When orthorhombic yttrium silver oxide YAgO2 (Pnma, No. 62) is calculated with DFT (r2SCAN), the conventional cell volume is 235.5 Å³ and the number of formula units Z is 4. We ran DFT (r2SCAN) on 2H-AlCuO2 and found that its conventional cell volume is 79.20 Å³, its number of formula units Z is 2 and its volume per atom is 9.900 Å³. When orthorhombic ordered Mg0.8Zn0.2Se (Cmc2_1, No. 36) is calculated with DFT (r2SCAN), the conventional cell volume is 1020 Å³, the number of atoms in the cell is 40 and the volume per atom is 25.49 Å³. When ScOF (Pmmn) is calculated with r2SCAN+rVV10, the conventional cell volume (6 atoms) is 68.88 Å³. When Ca2Ag2F7 (C2/m) is calculated with DFT (r2SCAN), the conventional cell volume (Z = 2) is 327.1 Å³ and the volume per atom is 14.87 Å³. We ran DFT (r2SCAN) on orthorhombic zinc aluminum silicide ZnAl2Si2 (Pmm2, No. 25) and found that its conventional cell volume (Z = 16) is 1389 Å³. When cubic Cu (Fm-3m, No. 225) is calculated with DFT-PBEsol, the conventional cell volume is 45.07 Å³, the number of atoms in the cell is 4 and the volume per atom is 11.27 Å³. When hexagonal gallium nitride GaN (P6_3/mmc, No. 194) is calculated with optB88-vdW, the conventional cell volume is 64.28 Å³ and the number of atoms in the cell is 4. We ran MACE-MPA-0 (machine-learned potential) on HfZrGe2O8 (P422) and found that its conventional cell volume (12 atoms) is 126.9 Å³. We ran DFT-PBE on hexagonal sodium manganese arsenide Na6MnAs4 (P6_3mc, No. 186) and found that its conventional cell volume (22 atoms) is 548.5 Å³. When hexagonal PaAl2 intermetallic (P6/mmm, No. 191) is calculated with DFT (r2SCAN), the conventional cell volume is 60.45 Å³ and the number of atoms in the cell is 3. When hexagonal Cs2HgSn intermetallic (P-62m, No. 189) is calculated with r2SCAN+rVV10, the conventional cell volume is 581.4 Å³ and the number of atoms in the cell is 12. We ran PET-OMAD-S (machine-learned potential) on rhombohedral calcium magnesium tungsten oxide CaMg2WO6 (R3, No. 146) and found that its conventional cell volume (hexagonal axes, Z = 3) is 344.3 Å³ and its volume per atom is 11.48 Å³. When trigonal Ni2Ga3 intermetallic (P-3m1, No. 164) is calculated with DFT (r2SCAN), the conventional cell volume (Z = 1) is 67.91 Å³. When Al3GaP3As (Amm2) is calculated with DFT-PBEsol, the conventional cell volume (16 atoms) is 336.4 Å³. We ran PET-MAD-S 1.6 (machine-learned potential) on cubic Li2Po (Fm-3m, No. 225) and found that its conventional cell volume is 302.1 Å³ and its number of atoms in the cell is 12. When InAlBSb3 (Imm2) is calculated with r2SCAN+D3(BJ), the conventional cell volume (12 atoms) is 321.2 Å³ and the volume per atom is 26.77 Å³. We ran hybrid DFT (HSE06) on MoCo (Pmma) and found that its conventional cell volume (4 atoms) is 49.61 Å³. When D023 Pd3Mn (I4/mmm, No. 139) is calculated with DFT-PBEsol, the conventional cell volume (16 atoms) is 229.9 Å³. We ran DFT (r2SCAN) on tetragonal silver gold vanadium sulfide Ag2AuVS4 (I-42m, No. 121) and found that its conventional cell volume (Z = 2) is 350.2 Å³. We ran DFT (r2SCAN) on Sc8Ta (I4/mmm) and found that its conventional cell volume (Z = 2) is 429.8 Å³. We ran r2SCAN+rVV10 on orthorhombic lanthanum iridium telluride La4IrTe3 (Cmmm, No. 65) and found that its conventional cell volume is 522.9 Å³, its number of formula units Z is 2 and its volume per atom is 32.68 Å³. When hexagonal Tb2Fe3Al intermetallic (P6_3/mmc, No. 194) is calculated with DFT (r2SCAN), the conventional cell volume (12 atoms) is 209.3 Å³. We ran DFT (r2SCAN) on monoclinic calcium platinum indium germanide Ca2Pt2InGe3 (Cm, No. 8) and found that its conventional cell volume (Z = 2) is 319.5 Å³ and its volume per atom is 19.97 Å³. We ran MACE-MPA-0 (machine-learned potential) on tetragonal lead zirconium titanium oxide Pb2ZrTiO6 (P4/mmm, No. 123) and found that its conventional cell volume (10 atoms) is 137.8 Å³. When cubic rubidium lithium tantalum oxide RbLiTa2O6 (Fm-3m, No. 225) is calculated with DFT-PBEsol, the conventional cell volume is 505.2 Å³ and the number of formula units Z is 4. We ran PET-MAD-S 1.6 (machine-learned potential) on orthorhombic Ir3Pd5 intermetallic (Cmmm, No. 65) and found that its conventional cell volume is 232.9 Å³, its number of atoms in the cell is 16 and its volume per atom is 14.56 Å³. We ran hybrid DFT (HSE06) on tetragonal BaAlAu2Zn intermetallic (I-4m2, No. 119) and found that its conventional cell volume is 233.2 Å³ and its number of formula units Z is 2. When cubic indium tin oxide In8SnO8 (Fm-3m, No. 225) is calculated with DFT (r2SCAN), the conventional cell volume is 1202 Å³, the number of formula units Z is 4 and the volume per atom is 17.68 Å³. When YZnAl (P63/mmc) is calculated with DFT (r2SCAN), the conventional cell volume (Z = 2) is 124.0 Å³. We ran r2SCAN+rVV10 on monoclinic rubidium silver chloride Rb6AgCl5 (C2/m, No. 12) and found that its conventional cell volume (Z = 2) is 876.7 Å³. We ran DFT-PBE on orthorhombic CaCl2 (Pnnm, No. 58) and found that its conventional cell volume is 174.8 Å³ and its number of atoms in the cell is 6.